First-principles data

compound	symmetry	functional	result
BaSr2InO	P4/mmm	r2SCAN+rVV10	partial DOS of Ba 5d states at EF per eV and Ba atom 0.61; partial DOS of Sr 4d states at EF per eV and Sr atom 0.30; partial DOS of In 5s states at EF per eV and In atom 0.014; partial DOS of In 5p states at EF per eV and In atom 1.29; partial DOS of O 2p states at EF per eV and O atom 0.007
MgTi2S4	C2/m	r2SCAN	partial DOS of Ti 3d states at EF per eV and Ti atom 0.72; partial DOS of S 3p states at EF per eV and S atom 0.059
Sr6Bi2AsS	P21/c	r2SCAN+rVV10	partial DOS of Sr 4d states at EF per eV and Sr atom 0.33; partial DOS of Bi 6s states at EF per eV and Bi atom 0.014; partial DOS of Bi 6p states at EF per eV and Bi atom 0.095; partial DOS of As 4s states at EF per eV and As atom 0.007; partial DOS of As 4p states at EF per eV and As atom 0.037; partial DOS of S 3p states at EF per eV and S atom 0.017
MoPt6Au	P4/mmm	r2SCAN	partial DOS of Mo 4d states at EF per eV and Mo atom 1.35; partial DOS of Pt 5d states at EF per eV and Pt atom 0.77; partial DOS of Au 5d states at EF per eV and Au atom 0.33
Mg4Rh5In	P4/mmm	r2SCAN	partial DOS of Rh 4d states at EF per eV and Rh atom 0.54; partial DOS of In 5s states at EF per eV and In atom 0.029; partial DOS of In 5p states at EF per eV and In atom 0.25
PdZnInGa	Cm	r2SCAN	partial DOS of Pd 4d states at EF per eV and Pd atom 0.13; partial DOS of Zn 3d states at EF per eV and Zn atom 0.007; partial DOS of In 5s states at EF per eV and In atom 0.079; partial DOS of In 5p states at EF per eV and In atom 0.22; partial DOS of Ga 4s states at EF per eV and Ga atom 0.064; partial DOS of Ga 4p states at EF per eV and Ga atom 0.32
Sr2MgPt2Sn3	Cm	r2SCAN	partial DOS of Sr 4d states at EF per eV and Sr atom 0.41; partial DOS of Pt 5d states at EF per eV and Pt atom 0.17; partial DOS of Sn 5s states at EF per eV and Sn atom 0.039; partial DOS of Sn 5p states at EF per eV and Sn atom 0.38
SrMg2Ga6	Immm	r2SCAN	partial DOS of Sr 4d states at EF per eV and Sr atom 0.20; partial DOS of Ga 4s states at EF per eV and Ga atom 0.025; partial DOS of Ga 4p states at EF per eV and Ga atom 0.31
ZrPdZn	Cmcm	r2SCAN	partial DOS of Zr 4d states at EF per eV and Zr atom 1.09; partial DOS of Pd 4d states at EF per eV and Pd atom 0.17; partial DOS of Zn 3d states at EF per eV and Zn atom 0.011
Cu2Au5Si	Cmcm	r2SCAN	partial DOS of Cu 3d states at EF per eV and Cu atom 0.10; partial DOS of Au 5d states at EF per eV and Au atom 0.079; partial DOS of Si 3p states at EF per eV and Si atom 0.47
AcThPt2	R-3m	r2SCAN	partial DOS of Ac 6d states at EF per eV and Ac atom 0.35; partial DOS of Ac 5f states at EF per eV and Ac atom 0.10; partial DOS of Th 6d states at EF per eV and Th atom 0.38; partial DOS of Th 5f states at EF per eV and Th atom 0.17; partial DOS of Pt 5d states at EF per eV and Pt atom 0.041
C14 Laves phase ZrRe2	-	r2SCAN	partial DOS of Zr 4d states at EF per eV and Zr atom 0.62; partial DOS of Re 5d states at EF per eV and Re atom 0.73
Zr3PSe3	P21/m	r2SCAN	partial DOS of Zr 4d states at EF per eV and Zr atom 0.66; partial DOS of P 3p states at EF per eV and P atom 0.061; partial DOS of Se 4p states at EF per eV and Se atom 0.11
Mg2Ag3Au4	C2/m	r2SCAN	partial DOS of Ag 4d states at EF per eV and Ag atom 0.035; partial DOS of Au 5d states at EF per eV and Au atom 0.052
MgAg4Sb	C2/m	r2SCAN	partial DOS of Ag 4d states at EF per eV and Ag atom 0.031; partial DOS of Sb 5s states at EF per eV and Sb atom 0.054; partial DOS of Sb 5p states at EF per eV and Sb atom 0.35
Sr2PtZn4Ga3	P-4m2	r2SCAN	partial DOS of Sr 4d states at EF per eV and Sr atom 0.42; partial DOS of Pt 5d states at EF per eV and Pt atom 0.29; partial DOS of Zn 3d states at EF per eV and Zn atom 0.013; partial DOS of Ga 4s states at EF per eV and Ga atom 0.043; partial DOS of Ga 4p states at EF per eV and Ga atom 0.55